Calculated properties

Compound, Symmetry, System, Functional, Electronic heat capacity coefficient γ [mJ/(mol K²)]
Nb3Pd, P4/mmm, -, PBEsol+DMFT, 10.152
tetragonal Fe₂TlS₂ (100), "I4/mmm, No. 139", t_film = 5.4 Å, PBEsol+DMFT, 57.40
TaPd, P4/mmm, "(110) surface, 3.9 Å film", PBEsol+DMFT, 5.112
orthorhombic PtPdSb₄, "Imma, No. 74", -, PBEsol+DMFT, 4.740
tetragonal Sc₂Ti₂CBi₂ (001), "I4/mmm, No. 139", t_film = 22.3 Å, PBEsol+DMFT, 11.403
hexagonal IrNi₅, "P6̄2m, No. 189", -, PBEsol+DMFT, 53.100
HfNb3CN3, Pm-3m, -, PBEsol+DMFT, 10.104
tetragonal PrTiGe (100), "P4/nmm, No. 129", t_film = 4.0 Å, PBEsol+DMFT, 20.634